{"formula": "Hf2Al", "sg": "Amm2", "xc": "HISS", "volume [Å³ per atom]": 20.4}